BaCu2Al3 (space group P6/mmm) / SCAN (remark: doubtful: it includes the strain energy of another functional's geometry) / formation energy -0.27 eV/atom
Cu2VO3(PO4) (space group Cm) / r2SCAN shifted to the HSE06 gap / refractive index at long wavelengths 1.97 / electronic permittivity 3.90 / refractive index at 589 nm 2.04 / birefringence at long wavelengths 0.256 / birefringence at 589 nm 0.296 / Abbe number 19
lonsdaleite-type Sn, biaxially strained by -1% in the (0001) plane / GGA-PBEsol / lowest optical phonon at the zone centre (negative if imaginary) 25.88 cm⁻¹
MoGe (space group Cmcm) / mBEEF / density of states within about 0.2 eV of the Fermi level 0.524 states/eV per atom / mean Fermi velocity 3.623 10⁵ m/s
Cr2TaSe6 (space group C2/m) / r2SCAN+rVV10 / states at the Fermi level per eV per atom of its element (Cr 3d) 0.29 / states at the Fermi level per eV per atom of its element (Ta 5d) 0.40 / states at the Fermi level per eV per atom of its element (Se 4p) 0.31
MnTiSnO6 (space group P4_2nm) / r2SCAN+U / nearest neighbours (Mn–O) 1.90 Å / nearest neighbours (Ti–O) 1.95 Å / nearest neighbours (Sn–O) 2.05 Å
ordered Sr0.5Ca1.5Ag3Al (space group R3m) / GGA-PBEsol / bulk modulus 63 GPa
Y2NiRh (space group Fm-3m), (110)-oriented surface, treated as non-magnetic / r²SCAN / work function 3.32 eV
V2MoCr (space group R-3m) / r²SCAN (remark: metallic, and in good metals electrons carry most of the heat) / bulk over shear modulus 1.78 / longitudinal sound speed 5.81 km/s / transverse sound speed 3.30 km/s / mean sound speed 3.66 km/s / Debye temperature 457 K / minimum lattice thermal conductivity 1.2 W/(m K)
Zr6Zn6N (space group Fd-3m) / r²SCAN / net magnetic moment 0.09 μB/atom
ZrTe3 (space group P2_1/m) / PBEsol with spin–orbit coupling / electron phonon coupling lambda 0.36 / three lowest branches share of lambda 23 % / superconducting temperature 0.00 K / superconducting temperature anisotropic 0.14 K / Sommerfeld coefficient with phonon enhancement 3.7 mJ/(K² mol of formula units) / states of both spins at Fermi level 0.29 per eV per atom; vs measured: superconducting temperature = 2 K (monoclinic)
Sc3Au2Ga (space group P4/mmm) / WC / theoretical band gap 0.00 eV
LiLuSn (space group P6_3mc) / r²SCAN / electrons per atom (filled shells, Sn 5p) 3.5 / band centre from the Fermi level (filled shells, Sn 5p) -2.03 eV
RaSr2Bi2 (space group P-3m1) / r2SCAN+rVV10 / volume 45.7 Å³/atom
U3Si2 (space group P4/mbm) / r²SCAN / net magnetic moment 0.00 μB/atom
Zr2RuIr3Si4 (space group P-4m2) / r²SCAN / plasma frequency 3.93 eV / rms Fermi velocity 4.89 ×10⁵ m/s / resistivity times mean free path 16.1 ×10⁻¹⁶ Ω m² / lowest plasma frequency 2.48 eV / highest plasma frequency 4.48 eV / resistivity times mean free path along best axis 12.3 ×10⁻¹⁶ Ω m²
Ti3Te4 (space group C2/m), (40-1)-oriented surface, outermost layer a half-occupied layer of TiTe2, subsurface Ti / r2SCAN+rVV10 / tensile surface stress averaged over directions 0.2 N/m
Sr2CuCrO3S (space group P4/nmm) / r²SCAN / vibrational free energy (50 K) 48 meV/atom / vibrational free energy (100 K) 46 meV/atom / vibrational free energy (200 K) 32 meV/atom / vibrational free energy (298 K) 9 meV/atom / vibrational free energy (600 K) -101 meV/atom / vibrational free energy (1000 K) -304 meV/atom
HfO2 (space group Pca21), Ta on Hf's site next to Y on Hf's site / HSE06 / net spin moment (charge +1) 1 μB / net spin moment (charge 0) 0 μB / net spin moment (charge -1) 1 μB
fluorite-type NiSi2 / r²SCAN / elastic constant (C11) 203 GPa / elastic constant (C12) 143 GPa / elastic constant (C44) 90.4 GPa
La10S19 (space group P4_2/n) / r²SCAN / bulk over shear modulus 1.89 / longitudinal sound speed 5.17 km/s / transverse sound speed 2.88 km/s / mean sound speed 3.20 km/s / Debye temperature 332 K / minimum lattice thermal conductivity 0.74 W/(m K)
ordered Ba0.5Ca0.5Zn5 (space group Pmmm) / r²SCAN / electrons per atom (filled shells, Ba 5p) 6.0 / band centre from the Fermi level (filled shells, Ba 5p) -13.42 eV / electrons per atom (filled shells, Zn 3d) 10 / band centre from the Fermi level (filled shells, Zn 3d) -7.57 eV
CuSO4 (space group P-1) / r²SCAN / energy above hull 18 meV/atom / cohesive energy 4.24 eV/atom / density 3.54 g/cm³; vs measured: CuSO4 (Pnma): cohesive energy = 4.1201 eV per atom (298.15 K, atomisation enthalpy at 298 K); CuSO4 (chalcocyanite, Pnma): density = 3.89 g/cm³ (calculated from the cell, X-ray cell)
CaLa2Se4 (space group P2/m) / r2SCAN+rVV10 / elastic constant (C46) 4.3 GPa